With optB88-vdW, we obtain for 1T-HfSe<sub>2</sub> a conventional cell volume of 76.89 Å³, a number of formula units Z of 1 and a volume per atom of 25.63 Å³. With r2SCAN+rVV10, we obtain for F8 I1 Y1 (#4) a unit cell volume of 1218 Å³, a number of formula units Z of 8 and a volume per atom of 15.22 Å³. With PBE, we obtain for O2 Zr1 (#12) a cell volume (Z = 8) of 361.9 Å³ and a volume per atom of 15.08 Å³. With rVV10, we obtain for S1 Se3 Sn1 W1 (#156) a unit cell volume (6 atoms) of 138.6 Å³. With PBE, we obtain for C1 Mn2 P2 V2 (#189) a unit cell volume (Z = 3) of 239.8 Å³. With PET-MAD-S 1.6+D3(BJ) (machine-learned potential), we obtain for Ag1 C6 F5 (#63) a volume of the conventional unit cell (Z = 4) of 612.8 Å³ and a volume per atom of 12.77 Å³. With r²SCAN, we obtain for SnIr2O6 (Pmma) a conventional cell volume (36 atoms) of 399.6 Å³ and a volume per atom of 11.10 Å³. With r2SCAN+rVV10, we obtain for H2 O1 (#20) a cell volume V (24 atoms) of 204.7 Å³. With LDA, we obtain for Rb1 Te2 Y1 (#166) a conventional cell volume (hexagonal axes) of 416.3 Å³ and a number of atoms in the cell of 12. Calculations on NiAs-type AlAs with PBEsol yield a unit cell volume of 72.25 Å³ and a number of atoms in the cell of 4. Calculations on Ti2Ru2IrRhAl2 (I4mm) with PET-MAD-S 1.6 (machine-learned potential) yield a unit cell volume (16 atoms) of 224.8 Å³. Calculations on Ag2 Mn1 S4 Si1 (#121) with r²SCAN yield a volume of the unit cell of 342.5 Å³ and a number of formula units Z of 2. With rev-vdW-DF2, we obtain for MnSTe (P-6m2) (remark: not the ground state; doubtful: it relaxed to a cell whose proportions differ from the given one's by over 8%) a volume of the unit cell of 116.1 Å³, a number of atoms in the cell of 6 and a volume per atom of 19.35 Å³. With PBEsol, we obtain for Pb1 S1 Se1 Zn1 (#10) a unit cell volume of 179.8 Å³, a number of formula units Z of 2 and a volume per atom of 22.48 Å³. Calculations on Cd1 Na1 Sb1 (#62) with r²SCAN yield a unit-cell volume of 323.0 Å³, a number of formula units Z of 4 and a volume per atom of 26.92 Å³. With r²SCAN, we obtain for Na4AuI2Cl (P2/m) a volume of the conventional unit cell (8 atoms) of 231.6 Å³ and a volume per atom of 28.95 Å³. Calculations on S1 Zr1 (#194) with r²SCAN yield a volume of the unit cell of 70.89 Å³ and a number of atoms in the cell of 4. With MACE-MPA-0 (machine-learned potential), we obtain for PtFe5 (P-1) a cell volume of 76.23 Å³ and a number of formula units Z of 1. With BLYP, we obtain for lawsonite (CaAl<sub>2</sub>Si<sub>2</sub>O<sub>7</sub>(OH)<sub>2</sub>·H<sub>2</sub>O) (#63) a volume of the conventional unit cell (Z = 4) of 713.6 Å³. Calculations on Al1 Mg1 Pt2 (#123) with r²SCAN yield a unit-cell volume (Z = 1) of 59.88 Å³ and a volume per atom of 14.97 Å³. With r²SCAN, we obtain for As2 C2 Ca1 (#6) a unit cell volume of 1051 Å³ and a number of formula units Z of 12. Calculations on B1 AlP with r²SCAN yield a volume of the unit cell (8 atoms) of 128.6 Å³. Calculations on Al5 Co2 Cu4 In3 (#5) with PET-OMat-S (machine-learned potential) yield a unit cell volume of 436.1 Å³, a number of formula units Z of 2 and a volume per atom of 15.58 Å³. Calculations on Ti4RuRh (P4/mmm) with SevenNet-0 (machine-learned potential) yield a conventional cell volume (6 atoms) of 93.21 Å³.